Computed values

According to r2SCAN with HSE06 band edges, substitutional Mg on the Pr site in NaPrSe<sub>2</sub>O<sub>8</sub> (P-1) (reservoirs: phases into which the host would decompose) has a formation energy with the Fermi level at midgap of 1.42 eV. According to DFT (LDA), Al2Co5Ni (I4/mmm) (on the lattice of Fe2Co5Ni) has a magnetization M of 0.3 Bohr magnetons per atom. At the r2SCAN with HSE06 band edges level, substitutional Al on the Si site in GeSi<sub>3</sub>O<sub>8</sub> (P3<sub>2</sub>21) (Wyckoff position 6c at (0.23, 0.5, 0.68)) (remark: further charges may be stable) shows a zero-phonon energy for electron capture at a centre of charge 0 of 4.54 eV, a Franck–Condon shift for electron capture at charge 0 of 1.41 eV, an average vibrational quantum for electron capture by a centre of charge 0 of 87 meV, a S (Huang–Rhys, lower bound) for e⁻ capture at q = 0 of 16.1, a classical nonradiative multiphonon (NMP) barrier for electron capture in charge state 0 of 1.75 eV and an E<sub>em</sub> (radiative e⁻ capture, initial charge 0) of 3.13 eV. At the DFT (r2SCAN) level, In<sub>2</sub>YNa<sub>3</sub>O<sub>6</sub> (C2/m) shows a mean atoms-in-molecules (AIM) basin volume for Na of 8.2 Å³, a mean atoms-in-molecules (AIM) basin volume for Y of 12.2 Å³, a mean atoms-in-molecules (AIM) basin volume for In of 12.0 Å³ and a mean atoms-in-molecules (AIM) basin volume for O of 15.6 Å³. At the DFT (r2SCAN) level, AlInHg<sub>2</sub>Cl<sub>4</sub> (Cm) shows a lowest optical-branch frequency at the BZ center (negative for an imaginary mode) of 11.08 1/cm. At the HSE06 + SOC level, electrons in the conduction band of alpha-BiSeO<sub>3</sub>Cl shows a S (900 K, doping 1e+18 cm⁻³) of -763 uV/K, a S (900 K, doping 1e+19 cm⁻³) of -564 uV/K, a S (900 K, doping 1e+20 cm⁻³) of -366 uV/K and a S (900 K, doping 1e+21 cm⁻³) of -172 uV/K. At the r2SCAN+U level, BaV13O18 (P-1) shows a slope of ln(magnetic moment) vs. ln(volume) of 0.34 and a modulus of hydrostatic compression of 158 GPa. According to r2SCAN+rVV10, cubic ZnS(110) on a CaSc<sub>2</sub>O<sub>4</sub>(001) substrate has a W<sub>sep</sub> of 0.694 J/m², a shortest interfacial contact distance of 1.99 Å and an interfacial dipole shift of 1.24 eV.